Crystal  Space group  Case  Method  Result
monoclinic ZrO2  P21/c  Ge on Zr's site next to a vacancy of O  HSE06  (0/+2) transition level above the valence band 3.06 eV; (0/+2) transition level below the conduction band 2.15 eV; (−1/0) acceptor level above the valence band 4.18 eV; (−1/0) acceptor level below the conduction band 1.03 eV; (−2/−1) double acceptor level above the valence band 4.58 eV; (−2/−1) double acceptor level below the conduction band 0.63 eV
TeO3  R-3c  O vacancy  DD-RSH-CAM  (+1/+2) double donor level above the valence band 2.75 eV; (+1/+2) double donor level below the conduction band 1.32 eV; (0/+1) donor level above the valence band 3.15 eV; (0/+1) donor level below the conduction band 0.91 eV; (−1/0) acceptor level above the valence band 3.18 eV; (−1/0) acceptor level below the conduction band 0.88 eV